First-principles data

Compound; Space group; observed; Theory; Result
Cu2HfTe2Se; C2/m; -; HSE06; "calculated Eg^dir 1.09 eV; calculated band gap including spin-orbit coupling 0.76 eV; calculated minimum direct band gap with spin-orbit coupling 1.01 eV"
ZrSeS; P3m1; -; r2SCAN; calculated Eg^dir 1.58 eV
orthorhombic Mn3B2O6; Pnnm, no. 58; density 4.09 g/cm³ (jimboite, calculated from cell, X-ray); HSE06; "calculated Eg^dir 4.27 eV; density ρ 4.09 g/cm^3; energy relative to competing phases -6 meV per atom"
trigonal YCeGeCl2; P3m1, no. 156; -; r2SCAN+rVV10; calculated Eg^dir 0.12 eV
PtGa8O8; Fm-3m; -; HSE06; "calculated Eg^dir 2.89 eV; calculated band gap including spin-orbit coupling 2.75 eV; calculated minimum direct band gap with spin-orbit coupling 2.75 eV"
SbI2Cl; P1; -; HSE06; calculated Eg^dir 3.09 eV
LaBi3Ti3O12; Pc; -; HSE06; "calculated Eg^dir 3.99 eV; calculated band gap including spin-orbit coupling 3.72 eV; calculated minimum direct band gap with spin-orbit coupling 3.83 eV"
tetragonal ordered Li2Ge0.5Si0.5VO5; P-4m2, no. 115; -; r2SCAN+U; calculated Eg^dir 2.24 eV
NaLi2Mg2SbO6; C2/m; -; HSE06; "calculated Eg^dir 5.65 eV; calculated band gap including spin-orbit coupling 5.49 eV; calculated minimum direct band gap with spin-orbit coupling 5.64 eV"
CuCrAsO6; P42nm; -; HSE06; calculated Eg^dir 1.59 eV
Ra3Nb2VO9; P-3m1; -; HSE06; "calculated Eg^dir 1.92 eV; calculated band gap including spin-orbit coupling 1.74 eV"
rhombohedral gallium rhodium oxide (Ga3RhO6); R3, no. 146; -; HSE06; "calculated Eg^dir 4.02 eV; calculated band gap including spin-orbit coupling 3.77 eV"
monoclinic vanadium telluride (V5Te4); C2/m, no. 12; -; HSE06; calculated Eg^dir 0.29 eV
Ca2PbHfO6; P21/c; -; HSE06; "calculated Eg^dir 4.13 eV; calculated band gap including spin-orbit coupling 3.89 eV; calculated minimum direct band gap with spin-orbit coupling 4.15 eV"
CaAl4O7; C2/c; -; r2SCAN0; calculated Eg^dir 7.02 eV
tetragonal Y3Ge6N11; P4bm, no. 100; -; HSE06; "calculated Eg^dir 4.17 eV; calculated band gap including spin-orbit coupling 4.04 eV"